When Si: silicon with 1 P added and 3 Si removed, in charge state +1, structure adf1ec is calculated with PBEsol, the E − E_start is -0.46 eV.